{"formula": "F₃Fe₇O₉", "sg": "R3", "xc": "r2SCAN+U", "volume of the conventional unit cell (hexagonal axes, Z = 3) [Å³]": 603.1}
{"formula": "BrCl₂IPdRb₂", "sg": "Amm2", "xc": "LAK", "volume of the conventional unit cell [Å³]": 493.7, "number of atoms in the cell": 14}
{"formula": "AlCu₆Ni", "sg": "R3̄m", "xc": "DFT (LDA)", "volume of the conventional unit cell (hexagonal axes, 24 atoms) [Å³]": 268.0, "volume per atom [Å³]": 11.17}
{"formula": "NiSe₃Sr", "sg": "P6₃mc", "xc": "PET-MAD-S 1.6 (machine-learned potential)", "volume of the conventional unit cell [Å³]": 230.7, "number of formula units Z": 2}
{"formula": "MgPb₂S₃", "sg": "P3m1", "xc": "CAM-B3LYP", "volume of the conventional unit cell (12 atoms) [Å³]": 373.2}
{"formula": "AlRu₄Ti₃", "sg": "Pmmm", "xc": "MACE-MPA-0 (machine-learned potential)", "volume of the conventional unit cell [Å³]": 114.6, "number of atoms in the cell": 8}
{"formula": "C₉Ga₂Mg₄Mo₆Ta₆", "sg": "C2/m", "xc": "DFT-r2SCAN", "volume of the conventional unit cell [Å³]": 735.5, "number of formula units Z": 2}
{"formula": "Rb2NaInF6", "sg": "P-3m1", "xc": "PBE0", "volume of the conventional unit cell (Z = 1) [Å³]": 198.6, "volume per atom [Å³]": 19.86}
{"formula": "Be₃CoTi", "sg": "P4/mmm", "xc": "DFT-r2SCAN", "volume of the conventional unit cell [Å³]": 101.0, "number of atoms in the cell": 10}
{"formula": "Al₂GeTi", "sg": "I4/mmm", "xc": "DFT-r2SCAN", "volume of the conventional unit cell [Å³]": 123.9, "number of formula units Z": 2}
{"formula": "PdSbTi₆", "sg": "Pm3̄", "xc": "MACE-MPA-0 (machine-learned potential)", "volume of the conventional unit cell (8 atoms) [Å³]": 134.1}
{"formula": "marcasite-type CrSb₂", "xc": "DFT-PBEsol", "remark": "not the ground state", "volume of the conventional unit cell [Å³]": 128.2, "number of atoms in the cell": 6}
{"formula": "MoNi₄", "sg": "R3̄m", "xc": "DFT-r2SCAN", "volume of the conventional unit cell (hexagonal axes, 15 atoms) [Å³]": 176.3}
{"formula": "HfI₆Li₂", "sg": "P3̄1m", "xc": "r2SCAN+rVV10", "volume of the conventional unit cell (Z = 1) [Å³]": 304.6}
{"formula": "CoGe₄Pd₂Pt", "sg": "Pm", "xc": "optB88-vdW", "volume of the conventional unit cell [Å³]": 127.7, "number of atoms in the cell": 8}
{"formula": "FeNaO₆Se₂", "sg": "P3̄m1", "xc": "DFT-r2SCAN", "volume of the conventional unit cell [Å³]": 158.7, "number of atoms in the cell": 10, "volume per atom [Å³]": 15.87}
{"formula": "Cu₂HfNi", "sg": "Pmn2₁", "xc": "PET-OMat-S (machine-learned potential)", "volume of the conventional unit cell (Z = 2) [Å³]": 109.5, "volume per atom [Å³]": 13.69}
{"formula": "Ir2BiAsS2", "sg": "P21", "xc": "DFT-r2SCAN", "volume of the conventional unit cell (12 atoms) [Å³]": 217.5}
{"formula": "AsGa₃P₂", "sg": "I4̄m2", "xc": "DFT-PBEsol", "volume of the conventional unit cell [Å³]": 251.1, "number of atoms in the cell": 12, "volume per atom [Å³]": 20.92}
{"formula": "Rh₂Ta", "sg": "Cmcm", "xc": "r2SCAN+SOC", "volume of the conventional unit cell (Z = 4) [Å³]": 180.0}
{"formula": "C₁₂H₁₇N₄O₆P", "sg": "Pmn2₁", "xc": "r2SCAN+rVV10", "volume of the conventional unit cell (80 atoms) [Å³]": 709.6, "volume per atom [Å³]": 8.870}
{"formula": "Pb₂SSe", "sg": "R3̄m", "xc": "AM05", "volume of the conventional unit cell (hexagonal axes) [Å³]": 334.0, "number of formula units Z": 3}
{"formula": "Fe₃NTi₃", "sg": "Fd3̄m", "xc": "DFT-PBEsol", "volume of the conventional unit cell [Å³]": 1290, "number of atoms in the cell": 112}
{"formula": "BiO₂Yb", "sg": "R3̄m", "xc": "DFT-PBEsol", "volume of the conventional unit cell (hexagonal axes) [Å³]": 201.9, "number of formula units Z": 3}
{"formula": "Ba₂MoO₆V", "sg": "Fm3̄m", "xc": "DFT-r2SCAN", "volume of the conventional unit cell (Z = 4) [Å³]": 518.0}
{"formula": "AuC₂Na", "sg": "P6̄m2", "xc": "PET-OMAD-S (machine-learned potential)", "volume of the conventional unit cell (4 atoms) [Å³]": 86.64}
{"formula": "Sn2PbSi5", "sg": "Cmm2", "xc": "DFT-PBE", "volume of the conventional unit cell [Å³]": 419.7, "number of atoms in the cell": 16}
{"formula": "P₇V₄", "sg": "P4̄m2", "xc": "DFT-r2SCAN", "volume of the conventional unit cell [Å³]": 149.7, "number of formula units Z": 1}
{"formula": "MgZn2O3", "sg": "P3m1", "xc": "rigid-ion Morse (force field)", "volume of the conventional unit cell [Å³]": 141.2, "number of formula units Z": 2}
{"formula": "Li4AuI2Cl", "sg": "P2/m", "xc": "DFT-PBEsol", "volume of the conventional unit cell [Å³]": 171.9, "number of atoms in the cell": 8, "volume per atom [Å³]": 21.48}
{"formula": "Ni₂PRh₄Sc₂", "sg": "I4/mmm", "xc": "DFT-r2SCAN", "volume of the conventional unit cell (Z = 2) [Å³]": 259.4}
{"formula": "perovskite O₃TbV", "sg": "Pnma", "xc": "r2SCAN+U", "volume of the conventional unit cell [Å³]": 227.0, "number of formula units Z": 4, "volume per atom [Å³]": 11.35}